{"formula": "Ti-Ru-Ni-Al compound TiRuNiAl", "sg": "F4̄3m, no. 216", "xc": "DFT (LDA)", "unit cell volume (16 atoms) [Å³]": 204.2, "volume per atom [Å³]": 12.76}
{"formula": "fcc Ca", "sg": "Fm-3m", "xc": "DFT (r2SCAN)", "unit cell volume [Å³]": 172.6, "number of atoms in the cell": 4}
{"formula": "rock salt GeSe", "sg": "Fm3̄m, no. 225", "xc": "DFT-PBEsol", "unit cell volume (Z = 4) [Å³]": 172.1}
{"formula": "LaCuOS", "sg": "P4/nmm, no. 129", "xc": "r2SCAN+D4", "unit cell volume (Z = 2) [Å³]": 133.5, "volume per atom [Å³]": 16.69}